First-principles data

1. Ba3P4 in Fdd2, no. 43: r2SCAN+rVV10 shifted to the HSE06 gap a-axis refractive index at 589 nm 3.95, refractive index along the b axis at 589 nm 3.05, index of refraction along c at a wavelength of 589 nm 3.01
2. TlCdSbCl6 in P312, no. 149: r2SCAN+rVV10 shifted to the HSE06 gap ordinary-ray index of refraction at a wavelength of 589 nm 2.08, index of refraction along c at a wavelength of 589 nm 2.07